DFT results

Within r2SCAN, Ru3Mn in P63/mmc, hexagonal is found to have a single-crystal elastic constant C11 of 439 GPa, a single-crystal elastic constant C12 of 168 GPa, a single-crystal elastic constant C13 of 120 GPa, a single-crystal elastic constant C33 of 427 GPa and a single-crystal elastic constant C44 of 117 GPa. Al7FeBi4O18 in P2, monoclinic was studied in r²SCAN+U and HSE06, where its single-crystal elastic constant C46 equals 0.3 GPa. BaMnSiSe4 in P21/m was studied in r²SCAN+rVV10, where its single-crystal elastic constant C46 equals -0.4 GPa. Within r2SCAN, Ti4RhZn in P4/mmm is found to have a single-crystal elastic constant C11 of 246 GPa, a single-crystal elastic constant C12 of 91.6 GPa, a single-crystal elastic constant C13 of 115 GPa, a single-crystal elastic constant C33 of 172 GPa, a single-crystal elastic constant C44 of 102 GPa and a single-crystal elastic constant C66 of 77.8 GPa. Al3Ca2Ge in R-3m, rhombohedral was studied in r2SCAN, where its single-crystal elastic constant C11 equals 129 GPa, its single-crystal elastic constant C12 equals 30.4 GPa, its single-crystal elastic constant C13 equals 35.3 GPa, its single-crystal elastic constant C33 equals 100 GPa, its single-crystal elastic constant C44 equals 48.0 GPa and its single-crystal elastic constant C14 equals 0.9 GPa. Heusler GaTiRu2 in Fm-3m, cubic was studied in r2SCAN, where its single-crystal elastic constant C11 equals 342 GPa, its single-crystal elastic constant C12 equals 177 GPa and its single-crystal elastic constant C44 equals 111 GPa. DyRhGe2 in Immm was studied in r2SCAN, where its single-crystal elastic constant C44 equals 60.2 GPa, its single-crystal elastic constant C55 equals 35.6 GPa and its single-crystal elastic constant C66 equals 56.8 GPa. Within r²SCAN+rVV10, BiSnGa2 in P21/m, monoclinic (remark: elastically unstable) is found to have a single-crystal elastic constant C44 of -1.9 GPa, a single-crystal elastic constant C55 of 15.7 GPa, a single-crystal elastic constant C66 of 10.0 GPa, a single-crystal elastic constant C15 of -3.1 GPa, a single-crystal elastic constant C25 of -5.5 GPa and a single-crystal elastic constant C35 of 1.2 GPa. Within r²SCAN+rVV10, Bi12InPt4 in Im-3, cubic is found to have a single-crystal elastic constant C11 of 123 GPa, a single-crystal elastic constant C12 of 54.7 GPa and a single-crystal elastic constant C44 of 16.3 GPa. Within r²SCAN+U, NiV5(PO4)6 in P1 is found to have a single-crystal elastic constant C24 of -12.7 GPa, a single-crystal elastic constant C25 of 4.6 GPa, a single-crystal elastic constant C26 of -33.1 GPa, a single-crystal elastic constant C34 of -12.3 GPa, a single-crystal elastic constant C35 of -19.5 GPa and a single-crystal elastic constant C36 of -3.6 GPa. C10H8O3 in P-1 was studied in r²SCAN+rVV10, where its single-crystal elastic constant C45 equals -0.4 GPa, its single-crystal elastic constant C46 equals -1.1 GPa and its single-crystal elastic constant C56 equals 3.1 GPa. Within r2SCAN, Zr4C2PS in P-6m2 is found to have a single-crystal elastic constant C11 of 317 GPa, a single-crystal elastic constant C12 of 91.5 GPa, a single-crystal elastic constant C13 of 106 GPa, a single-crystal elastic constant C33 of 347 GPa and a single-crystal elastic constant C44 of 144 GPa.